compound, symmetry, method, remark, result
C₁₆H₁₄IN₃S₂, "P1, triclinic", rVV10, doubtful: the cell isn't fully relaxed, volume of the conventional unit cell 401.7 Å³; number of atoms in the cell 36
Fe2P-type Pt₂Ge, -, r2SCAN meta-GGA, -, unit cell volume 139.3 Å³; number of formula units Z 3
rhombohedral CrCl3, R-3, rev-vdW-DF2, -, "unit-cell volume (hexagonal axes, Z = 6) 523.9 Å³"
Hf₃TaAl₂C₂, "P3m1, trigonal", r2SCAN+SOC, -, unit cell volume (8 atoms) 126.7 Å³
HfVRu2, Fm-3m, r2SCAN meta-GGA, -, volume of the unit cell 243.5 Å³; number of formula units Z 4
Ba₂InO₄, "I4/mmm, tetragonal", PET-MAD-S 1.6 (machine-learned potential), -, unit cell volume 240.3 Å³; number of formula units Z 2
CaTaRh₂, "P4/mmm, tetragonal", r2SCAN meta-GGA, -, unit cell volume (Z = 1) 73.20 Å³; volume per atom 18.30 Å³
Zr3Ti3GaBi2, P-62m, DFT (PBEsol), -, cell volume V (Z = 1) 181.4 Å³; volume per atom 20.16 Å³
SiGeO4, F-43m, SevenNet-l3i5 (machine-learned potential), -, cell volume V (24 atoms) 459.5 Å³
EuGa₂Se₄, "Fddd, orthorhombic", r2SCANh, -, unit-cell volume 5956 Å³; number of atoms in the cell 224
Al3ScO6, R-3, LAK, -, "cell volume V (hexagonal axes, 60 atoms) 589.1 Å³"
Ba₄Mg₂Cd₂SbAs₃F₄, "Cmm2, orthorhombic", r2SCAN meta-GGA, -, cell volume V 768.3 Å³; number of atoms in the cell 32